Computed values

Formula, Symmetry, Functional, Result
ScInYGaN₄, "P2/m, no. 10", DFT (PBEsol), unit-cell volume (8 atoms) 96.49 Å³; volume per atom 12.06 Å³
Hg2Zn3SSe4, R3m, DFT (PBEsol), unit-cell volume (hexagonal axes) 727.0 Å³; number of formula units Z 3
SiGe, "Pm, no. 6", SevenNet-l3i5 (machine-learned potential), unit-cell volume 175.3 Å³; number of formula units Z 4; volume per atom 21.92 Å³
HfZrBr₅Cl, "Cm, no. 8", r²SCAN+D3(BJ), unit-cell volume 484.0 Å³; number of formula units Z 2
Hg₂ZnSe₂Te, "I4̄m2, no. 119", DFT (r2SCAN), unit-cell volume 346.9 Å³; number of atoms in the cell 12
CsKNaSb, "F4̄3m, no. 216", HSEsol, unit-cell volume 560.3 Å³; number of formula units Z 4; volume per atom 35.02 Å³
Cs₂TiO₃, "Cmce, no. 64", DFT (r2SCAN), unit-cell volume 1089 Å³; number of atoms in the cell 48
ZrVPt2Se8, P2/m, rVV10, unit-cell volume (12 atoms) 276.3 Å³; volume per atom 23.03 Å³
CsAg₂P₂Se₆, "P1̄, no. 2", r²SCAN+rVV10, unit-cell volume 306.9 Å³; number of atoms in the cell 11
tetragonal BiOI, P4/nmm, DFT (PBEsol), unit-cell volume (Z = 2) 147.4 Å³; volume per atom 24.56 Å³
TlGe₂Te₃, "P3̄1m, no. 162", r²SCAN+rVV10, unit-cell volume (Z = 2) 398.3 Å³
Nb₂VN₃, "C2/m, no. 12", PET-MAD-S 1.6 (machine-learned potential), unit-cell volume 242.6 Å³; number of formula units Z 4